Calculated properties

DFT-r2SCAN predicts that Ag1 Mg1 Sn1 Zr1 (space group #47) has a conventional cell volume of 81.80 Å³ and a number of atoms in the cell of 4. PET-OMAD-S (machine-learned potential) predicts that ZrAs2S6 (space group P42/m) has a cell volume V of 486.9 Å³ and a number of atoms in the cell of 18. DFT-PBE gives In2Ga2AlN5 (space group I-4m2) a conventional cell volume of 264.9 Å³, a number of formula units Z of 2 and a volume per atom of 13.25 Å³. DFT-PBE predicts that Cd3HgZn4Se8 (space group R3m) has a volume of the unit cell (hexagonal axes, 48 atoms) of 1279 Å³. DFT-PBE gives C2 Hf3 N3 Zr2 (space group #160) a unit cell volume (hexagonal axes, 30 atoms) of 367.1 Å³ and a volume per atom of 12.24 Å³. rev-vdW-DF2 gives Al1 B4 N5 (space group #8) a volume of the conventional unit cell (20 atoms) of 185.0 Å³. DFT (LDA) gives FeBiO3 (space group Pm-3m) (remark: doubtful) a cell volume V (Z = 1) of 53.89 Å³. DFT-r2SCAN gives Ca15 Po1 S14 (space group #164) a unit-cell volume (30 atoms) of 712.2 Å³. PET-MAD-S 1.6 (machine-learned potential) predicts that Na2LiGaF6 (space group Fm-3m) has a unit cell volume (Z = 4) of 447.7 Å³ and a volume per atom of 11.19 Å³. SevenNet-l3i5 (machine-learned potential) gives Cu5 Ni3 Pt3 W1 (space group #8) a unit cell volume of 311.5 Å³ and a number of formula units Z of 2. DFT-PBEsol predicts that CsCl-type VRu has a unit-cell volume (2 atoms) of 26.22 Å³ and a volume per atom of 13.11 Å³. MACE-MPA-0 (machine-learned potential) predicts that Ag1 Cu1 In4 (space group #123) has a unit-cell volume of 141.6 Å³ and a number of atoms in the cell of 6. PET-MAD-S 1.6+D3(BJ) (machine-learned potential) predicts that CsKAu2Cl8 (space group C2) has a cell volume V of 694.6 Å³ and a number of atoms in the cell of 24. DFT-r2SCAN predicts that hexagonal close-packed K has a unit cell volume (2 atoms) of 153.4 Å³ and a volume per atom of 76.70 Å³. DFT-PBE predicts that La2 O7 Pt2 (space group #227) has a unit cell volume of 1199 Å³ and a number of formula units Z of 8. N12 gives Ta2Ti2BiSb (space group I4mm) (remark: doubtful: it relaxed to a cell whose proportions differ from the given one's by over 8%) a cell volume of 229.9 Å³, a number of atoms in the cell of 12 and a volume per atom of 19.16 Å³. DFT (LDA) gives Hg1 Mg1 Te2 (space group #156) a unit cell volume of 131.0 Å³ and a number of formula units Z of 1. DFT-r2SCAN gives LaAu2In2 (space group I4/mmm) a conventional cell volume of 240.2 Å³ and a number of formula units Z of 2. r2SCAN+D3(BJ) predicts that As1 Ge1 Te2 Ti2 (space group #115) has a unit cell volume (Z = 1) of 127.3 Å³. DFT-r2SCAN gives Ru1 V7 (space group #139) a unit cell volume (Z = 2) of 210.6 Å³. DFT-HSE06 predicts that Ca1 O2 Sn1 (space group #59) has a unit cell volume (Z = 2) of 154.4 Å³. DFT-r2SCAN predicts that Ag1 Mg3 Sn2 (space group #123) has a conventional cell volume of 130.4 Å³ and a number of formula units Z of 1. DFT-PBEsol predicts that Co1 In4 La1 (space group #63) has a cell volume (24 atoms) of 530.9 Å³. DFT-HSE06 predicts that Ca1 Ge1 Ru2 Si1 Sr1 (space group #99) has a conventional cell volume (6 atoms) of 130.3 Å³. DFT-r2SCAN predicts that C1 Hf3 N2 Ti1 (space group #107) has a cell volume of 181.8 Å³ and a number of atoms in the cell of 14. r2SCAN+D3(BJ) gives ordered Mo0.5W0.5S2 (space group #187) a conventional cell volume (6 atoms) of 107.5 Å³. DFT-HSE06 predicts that Co2 Mo2 W1 (space group #107) has a conventional cell volume (Z = 2) of 137.5 Å³. DFT-r2SCAN gives As4 Ge1 Hg2 Sn1 (space group #82) a unit-cell volume of 431.0 Å³ and a number of atoms in the cell of 16. r2SCAN+rVV10 gives F7 O2 P1 Pb3 (space group #38) a cell volume V of 377.8 Å³ and a number of formula units Z of 2. BLYP predicts that In2 Ir2 Sr1 (space group #139) has a conventional cell volume of 241.4 Å³ and a number of atoms in the cell of 10. DFT-r2SCAN gives rutile HfO2 a unit cell volume (Z = 2) of 75.36 Å³. DFT-r2SCAN gives Ag1 La2 Ni3 Sn4 (space group #115) a unit cell volume of 212.3 Å³ and a number of atoms in the cell of 10.